{"compound": "Pr3AsS5Cl2", "space_group": "#9", "method": "G0W0@r²SCAN", "remark": "4f levels left out", "calculated fundamental band gap from G₀W₀ [eV]": 3.61}